DFT results

V₄FeCo₅Al₂ (space group I4/mmm, tetragonal)
functional: r²SCAN
remark: another spin order may be lower
magnetic moment: 7.25 μB per formula unit

distrontium silicide (Sr₂Si) (space group P4/nmm, tetragonal)
functional: GGA-PBE
total magnetic moment per formula unit: 0.00 μB

CuIn₂S₃I (space group P1, triclinic)
functional: HSE
total magnetic moment: 0.00 μB/formula unit

La₂RuGaO₆ (space group I4/m, tetragonal)
functional: r²SCAN
remark: another spin order may be lower
net magnetic moment per formula unit: 1.0 μB

Nb₃N (space group C222₁, orthorhombic)
functional: GGA-PBEsol
magnetic moment per formula unit: 0.00 μB

LaOSe (space group Cmce)
functional: r²SCAN
net moment per formula unit: 0.00 μB

Co2AgAu (space group P-6m2)
functional: GGA-PBEsol
remark: another spin order may be lower
magnetic moment per formula unit: 3.65 μB

Pd₄NiPt₄ (space group I4/mmm, tetragonal)
functional: r²SCAN
magnetic moment: 4.12 μB/formula unit

KLaCu2Sb2S6 (space group Pmn21)
functional: r²SCAN+rVV10
total spin moment per formula unit: 0.00 μB

KGaTe₂ (space group C2/c, monoclinic)
functional: vdW-DF-cx
total spin moment: 0.00 μB/formula unit

Ti₃Cd₂ (space group R3̄m, rhombohedral)
functional: GGA-PBEsol
remark: another spin order may be lower
net magnetic moment: 2.08 μB per formula unit

CsFeGaF₆ (space group P312, trigonal)
functional: LDA
remark: another spin order may be lower
net magnetic moment: 4.00 μB per formula unit

ScRhTe (space group P6₃mc, hexagonal)
functional: r²SCAN
net magnetic moment: 0.00 μB per formula unit

Mn2Al2O7 (space group C2/m)
functional: r²SCAN+U
remark: the magnetic order is undecided
magnetic moment: 6.00 μB per formula unit

Ba3Bi2TeO9 (space group P-3c1)
functional: r²SCAN
net moment per formula unit: 0.00 μB

Co5WSi4 (space group P4/mmm)
functional: PBEsol+SOC
remark: another spin order may be lower
magnetic moment per formula unit: 2.80 μB